crystal & space group & case & method & remark & result & experiment \\
\hline
CuAlGeS4 & I-4 & Al vacancy, in the growth that favours it most & r²SCAN with HSE06 band edges & - & formation energy with Fermi level in mid gap 2.28 eV & - \\
AgZn$_{3}$InS$_{5}$ & P1 & - & DFT (r2SCAN) & signs depend on the cell's orientation & piezoelectric stress coefficient (e31) 0.03 C/m²; piezoelectric stress coefficient (e32) -0.01 C/m²; piezoelectric stress coefficient (e33) -0.01 C/m²; piezoelectric stress coefficient (e34) 0.01 C/m²; piezoelectric stress coefficient (e35) -0.14 C/m²; piezoelectric stress coefficient (e36) 0.00 C/m² & - \\
GdYS$_{2}$F$_{2}$ & P4mm & - & r²SCAN shifted to the HSE06 gap & - & computed onset above band gap 0.43 eV; onset of direct absorption at 10 per μm 3.89 eV; direct absorption at 589 nm 0.00 per μm; efficiency of an ideal solar cell 0.5 μm thick by direct absorption 9.0 % & - \\
Ruddlesden–Popper Sr$_{3}$Ti$_{2}$O$_{7}$ & I4/mmm & yttrium dopant on a titanium site (YTi) & the study of a defect (r²SCAN, against HSE06's band edges, with one trapped carrier's self-interaction removed) & - & defect's formation energy in mid-gap, under the growth that favours it 1.55 eV & - \\
Y$_{2.167}$Sc$_{3.833}$WO$_{12}$ & R-3 & configurationally random alloy & hybrid DFT (HSE06) & - & gaps to the conduction edge at other points (near k = (0.33, 0.5, 0.05)) 4.79 eV; gaps to the conduction edge at other points (near k = (0.53, 0.27, 0.07)) 4.79 eV; gaps to the conduction edge at other points (zone-boundary point k = (0, 1, 0.5)) 4.83 eV; gaps to the conduction edge at other points (near k = (0.47, −0.4, 0.17)) 4.90 eV & - \\
ScNi6Ge6 & P6/mmm & - & DFT (r2SCAN) & - & states at the Fermi level 0.30 per eV per atom & - \\
Au2ZnSiSe4 & Pmn21 & -3% uniaxial strain along [001], other dimensions held & hybrid DFT (HSE06) & - & computed band gap 1.75 eV & - \\
Ga$_{2}$SbSe$_{4}$ & P4/nnc & bromine dopant on a selenium site (BrSe) & r²SCAN+rVV10 with HSE06 band edges & - & zero phonon line (hole capture at charge -3) 1.55 eV; relaxation energy (hole capture at charge -3) 0.19 eV; mean phonon energy (hole capture at charge -3) 21 meV; lower bound on the Huang Rhys factor (hole capture at charge -3) 9.1; classical barrier to nonradiative capture (hole capture at charge -3) 2.46 eV; emission peak if radiative (hole capture at charge -3) 1.36 eV & - \\
Sr2Ta2O7 & Cmcm & neutral O vacancy, site 4c at 0 0.65 0.25, O-rich & DFT (r2SCAN) & - & formation energy 6.51 eV & - \\
BN & F-43m & magnesium–sulfur defect pair (MgB–SN) & DFT (r2SCAN) & - & transition level above valence band (+1/0) 0.05 eV & - \\
Ca3Al2As4 & C2/c & - & DFT (r2SCAN) & - & bulk over shear modulus 1.60; longitudinal sound speed 5.27 km/s; transverse sound speed 3.08 km/s; mean sound speed 3.42 km/s; Debye temperature 352 K; minimum lattice thermal conductivity 0.76 W/(m K) & - \\
ScYSe3 & P21/m & on the lattice of ScBiSe3 & hybrid DFT (HSE06) & - & computed smallest direct gap 2.118 eV & - \\
KNaAgBr$_{3}$ & P2$_{1}$/m & - & r²SCAN+rVV10 & - & energy above hull 33 meV/atom; cohesive energy 2.98 eV/atom; density 3.90 g/cm³ & - \\
Y$_{5}$GaSe$_{4}$ & I4/m & - & DFT (r2SCAN) & - & elastic constant (C11) 160 GPa; elastic constant (C12) 37.8 GPa; elastic constant (C13) 22.2 GPa; elastic constant (C33) 193 GPa; elastic constant (C44) 33.8 GPa; elastic constant (C66) 47.4 GPa & - \\
Sb2SeSTe & Cc & - & DFT (LDA) & doubtful: it relaxed to a cell whose proportions differ from the given one's by over 8% & lowest optical phonon at the zone centre (negative if imaginary) 46.85 cm⁻¹ & - \\
hcp Re & - & - & vdW-DF3-opt2 & - & lattice constant a 2.764 Å; lattice constant c 4.459 Å & a = 2.761, c = 4.458 Å (hcp, 293 K) \\
HfPd$_{5}$As & P4/mmm & - & DFT (r2SCAN) & - & resistivity times mean free path along worst axis 28.0 ×10⁻¹⁶ Ω m² & - \\
KReH$_{2}$Br$_{8}$ & P-1 & - & hybrid DFT (HSE06) & - & computed band gap 0.63 eV & - \\
Na$_{5}$H$_{29}$I$_{2}$O$_{24}$ & P-1 & - & r²SCAN+rVV10 & - & elastic constant (C11) 28.7 GPa; elastic constant (C12) 24.8 GPa; elastic constant (C13) 15.0 GPa; elastic constant (C22) 52.7 GPa; elastic constant (C23) 19.8 GPa; elastic constant (C33) 34.8 GPa & - \\
VCo$_{2}$Si$_{3}$ & R3m & - & SevenNet-0 (machine-learned potential) & - & volume 13.3 Å³ per atom & - \\
YCu$_{2}$As$_{2}$O$_{4}$Te$_{2}$ & C2/m & - & DFT (r2SCAN) & - & permittivity at 633 nm (ε1) 13; permittivity at 633 nm (ε2) 4.2 & - \\
BaAl$_{2}$GeS$_{6}$ & P1 & electrons as charge carriers & r²SCAN + SOC & - & Seebeck coefficient at 900 K (doping 1e+18 per cm³) -763 μV/K; Seebeck coefficient at 900 K (doping 1e+19 per cm³) -565 μV/K; Seebeck coefficient at 900 K (doping 1e+20 per cm³) -367 μV/K; Seebeck coefficient at 900 K (doping 1e+21 per cm³) -172 μV/K & - \\
ordered Mg$_{0.5}$Hg$_{0.5}$Te & P3m1 & at 3 GPa & DFT-PBEsol & - & computed band gap 0.43 eV & - \\
cubic BaZrO$_{3}$ & - & +3% shear strain between [110] and [001] & DFT (r2SCAN) & - & lowest optical phonon at the zone centre (negative if imaginary) 91.94 cm⁻¹; mean electronic relative permittivity 4.487; long-wavelength refractive index (mean over directions) 2.118 & unstrained BaZrO3 (Pm-3m): electronic permittivity 4 \\
ordered BeSn$_{0.5}$Si$_{0.5}$P$_{2}$ & I-4 & at 300 K & DFT (r2SCAN) & - & median free path (heat carriers) 510 nm; median speed (heat carriers) 3.6 km/s; median lifetime (heat carriers) 120 ps & - \\
LiGaCl$_{4}$ (100) surface & P2$_{1}$/c & terminated by Cl over GaCl & DFT (r2SCAN) & - & computed gap at face 4.95 eV & - \\
Er$_{2}$BiTe & R-3m & on the lattice of Y2BiTe & SevenNet-l3i5 (machine-learned potential) & - & lowest optical phonon at the zone centre (negative if imaginary) 57.89 cm⁻¹ & - \\
PbSe$_{3}$ (001) surface & P2$_{1}$/m & terminated by Se over Pb, from the bulk band edges & hybrid DFT (HSE06) & - & surface ionization energy 4.95 eV & - \\
K$_{3}$CeNp$_{2}$O$_{9}$ & Cm & - & r²SCAN shifted to the HSE06 gap & - & refractive index at long wavelengths 2.05; electronic permittivity 4.19; refractive index at 589 nm 2.12; birefringence at long wavelengths 0.035; birefringence at 589 nm 0.057; Abbe number 15 & - \\
Pt3Ge2 & Cmcm & - & DFT (r2SCAN) & - & plasma frequency 5.24 eV; rms Fermi velocity 6.94 ×10⁵ m/s; resistivity times mean free path 13.3 ×10⁻¹⁶ Ω m²; lowest plasma frequency 4.42 eV; highest plasma frequency 6.53 eV; resistivity times mean free path along best axis 9.25 ×10⁻¹⁶ Ω m² & - \\
CrPt & P4/mmm & - & PBEsol+DMFT & not the ground state & largest lasting moment of a d shell in the paramagnet 1.581 μB; largest instantaneous moment of a d shell 2.581 μB; mass enhancement of the quasiparticles 2.876 & - \\
Nd$_{5}$NSe$_{4}$ (31-2) surface & C2/m & - & DFT (r2SCAN) & on (31−2), with the saddle 0.23 eV below the gas & barrier to splitting gaseous NH3 in r2SCAN 0.00 eV & - \\